intermetallic Ti3Co5 [Cmmm, #65]
functional: r2SCAN
cell volume V (Z = 2): 201.4 Å³
volume per atom: 12.59 Å³

intermetallic TaMnAu6 [C2/m, #12]
functional: r2SCAN
volume of the unit cell (Z = 2): 274.3 Å³
volume per atom: 17.15 Å³

intermetallic Ru3CoCu6Al2 [Cm, #8]
functional: r2SCAN
unit-cell volume: 297.9 Å³
number of atoms in the cell: 24
volume per atom: 12.41 Å³

BaLiCuAs2 (barium lithium copper arsenide) [P4/nmm, #129]
functional: r2SCAN
unit-cell volume: 209.1 Å³
number of atoms in the cell: 10

Ru3B [P-6m2]
functional: r2SCAN
unit cell volume (4 atoms): 47.40 Å³

Ga5P2As3 [R3m]
functional: GFN1-xTB (tight binding)
unit cell volume (hexagonal axes): 700.1 Å³
number of formula units Z: 3
volume per atom: 23.34 Å³

K2Ni3SnF12 (potassium nickel tin fluoride) [R-3m, #166]
functional: PBE+U
unit cell volume (hexagonal axes, Z = 3): 879.1 Å³
volume per atom: 16.28 Å³

LiBO2 [I-42d, #122]
functional: r2SCAN+D4
volume of the unit cell: 113.3 Å³
number of atoms in the cell: 16

intermetallic Ag4Sn [C2/m, #12]
functional: GAM
cell volume V (10 atoms): 199.5 Å³
volume per atom: 19.95 Å³

rock-salt NaCl
functional: BLYP
unit cell volume (8 atoms): 193.7 Å³

In2Ga3O7 [C2/m]
functional: r2SCAN
cell volume: 567.4 Å³
number of formula units Z: 4
volume per atom: 11.82 Å³

K4ZnSeS2 [P2_1, #4]
functional: HSE06
unit cell volume: 481.4 Å³
number of atoms in the cell: 16
volume per atom: 30.09 Å³

WTiC2 (tungsten titanium carbide) [P-4m2, #115]
functional: PBE
cell volume V: 52.16 Å³
number of formula units Z: 1
volume per atom: 13.04 Å³

CdHg3S4 [Fmm2]
functional: r2SCAN
cell volume: 831.5 Å³
number of formula units Z: 4
volume per atom: 25.98 Å³

intermetallic La3Sn [Cmcm, #63]
functional: r2SCAN
unit-cell volume: 516.0 Å³
number of formula units Z: 4

MgPd4Al2Si (magnesium palladium aluminum silicide) [P4/mmm, #123]
functional: r2SCAN
volume of the unit cell: 114.3 Å³
number of formula units Z: 1